Simulation summary

compound & space group & method & mass per unit volume [g/cm³] & signed distance to the hull of all other phases (positive above) [meV atom⁻¹] & cohesive energy Ec [eV/atom] & observed \\
\hline
PbSe & R3 & r²SCAN+rVV10 & 6.61 & 177 & 3.39 & PbSe (Fm-3m): cohesive energy 523 kJ/mol (heats of formation); PbSe (cubic, Fm-3m): density 8.15 g/cm³ \\